{"compound": "Y2Pd3ZnGe4", "space_group": "P-4m2", "method": "r2SCAN meta-GGA", "computed energy gap [eV]": 0.00}
{"compound": "cadmium aluminum selenide", "space_group": "Fd-3m", "method": "a thermal average over PBEsol's bands (fitted to HSE06's)", "electron conductivity mass m*c from the HSE06 band structure [m₀]": 0.128}
{"compound": "KErO2", "space_group": "R-3m", "system": "F replacing O, at the allowed chemical potentials that minimize its formation energy", "method": "r2SCAN with HSE06 band edges", "remark": "further charges may be stable", "formation energy ΔEf with the Fermi level at the center of the bandgap [eV]": -0.02}
{"compound": "PdHgIn4", "space_group": "Fd-3m", "method": "PET-MAD-S 1.6 (machine-learned potential)", "volume per atom [Å3/atom]": 24.0}
{"compound": "Mg2MoNi9", "space_group": "R3m", "method": "r2SCAN meta-GGA", "ΔHf [eV per atom]": -0.05}
{"compound": "TaTe2Cl6", "space_group": "P-1", "method": "r2SCAN + SOC", "SOC-corrected r2SCAN band gap [eV]": 1.03}
{"compound": "Mg4Rh3Pt", "space_group": "I4/mmm", "method": "r2SCAN meta-GGA", "magnesium electric field gradient (Vzz) [×10²¹ V/m²]": 0.01}
{"compound": "tantalum diselenide", "space_group": "P-6m2", "system": "Ge replacing Se (site 1 of 4), 1/24 substitution", "method": "r2SCAN+D3(BJ)", "substitution energy [eV]": 2.87}